cubic PbCsCl₃ by PBEsol → cell volume V (Z = 1) 177.1 Å³, volume per atom 35.41 Å³
Ag3MnCr2Se6 (C2/m) by r2SCAN → volume of the unit cell 479.3 Å³, number of atoms in the cell 24
Al₄Rh (R-3m) by SevenNet-l3i5 (machine-learned potential) → volume of the unit cell (hexagonal axes, Z = 3) 238.8 Å³
SnAu₂Mg₇ (R-3m) by r2SCAN → unit-cell volume (hexagonal axes) 620.7 Å³, number of atoms in the cell 30
In₃GaO₆ (Cm) by PET-OMAD-S (machine-learned potential) → unit cell volume 249.0 Å³, number of formula units Z 2
Ba2Zn2SiIn (P-6m2) by mBEEF → unit cell volume 181.8 Å³, number of formula units Z 1, volume per atom 30.30 Å³
Nb3Ru (Pm-3n) by MS2 → unit cell volume (8 atoms) 134.4 Å³
GeSi3 (P3m1) by GFN1-xTB (tight binding) → unit cell volume 271.0 Å³, number of formula units Z 3